Within MACE-MPA-0 (machine-learned potential), Cu3Pt in P2/m, #10 is found to have a volume of the conventional unit cell (8 atoms) of 104.4 Å³ and a volume per atom of 13.04 Å³.

MgCdS2 in I41/amd was studied in BEEF-vdW, where its volume of the conventional unit cell equals 315.4 Å³, its number of atoms in the cell equals 16 and its volume per atom equals 19.71 Å³.

GaAlSb2 in Cm was studied in GGA-PBEsol, where its volume of the conventional unit cell (32 atoms) equals 926.5 Å³.

Within GFN1-xTB (tight binding), SnPb3Te4 in P4/mmm, #123 is found to have a volume of the conventional unit cell of 231.3 Å³, a number of atoms in the cell of 8 and a volume per atom of 28.91 Å³.

Co3Ir3W2 in Pm, #6 was studied in GGA-PBEsol, where its volume of the conventional unit cell (8 atoms) equals 103.1 Å³.

Bi2S2IBr in P2_1/m, #11 was studied in HSE06+D3, where its volume of the conventional unit cell equals 373.3 Å³ and its number of atoms in the cell equals 12.

Within r2SCAN+D3(BJ), Ba2TeSeS2 in Pm, #6 is found to have a volume of the conventional unit cell of 192.4 Å³, a number of formula units Z of 1 and a volume per atom of 32.06 Å³.

Within LDA, Tl2NbO3F in I4mm (remark: doubtful: it relaxed to a cell whose proportions differ from the given one's by over 8%) is found to have a volume of the conventional unit cell of 222.1 Å³ and a number of formula units Z of 2.

Within r²SCAN, Cu3Pd2 in R-3m, #166 is found to have a volume of the conventional unit cell (hexagonal axes) of 195.3 Å³ and a number of formula units Z of 3.

Within GGA-PBEsol, CrSn2 in P6222 is found to have a volume of the conventional unit cell of 176.2 Å³ and a number of formula units Z of 3.

Ba4InSn3 in Pmm2 was studied in r²SCAN, where its volume of the conventional unit cell (Z = 1) equals 324.4 Å³ and its volume per atom equals 40.55 Å³.

Within r2SCAN+rVV10, CoTaSi in F-43m, #216 is found to have a volume of the conventional unit cell (Z = 4) of 174.1 Å³.